{"formula": "CsBrO3", "sg": "R3m", "xc": "r2SCAN+rVV10", "cell volume V (hexagonal axes, 15 atoms) [Å³]": 288.0}
{"formula": "Gd2Re3Ge2Si2", "sg": "#14", "xc": "PBE+U", "cell volume V [Å³]": 309.1, "number of atoms in the cell": 18}
{"formula": "SiS2", "sg": "#58", "xc": "HSE", "unit cell volume [Å³]": 101.7, "number of formula units Z": 2}
{"formula": "Na3LiMg2Zn2F12", "sg": "#142", "xc": "r²SCAN", "volume of the unit cell (160 atoms) [Å³]": 1944, "volume per atom [Å³]": 12.15}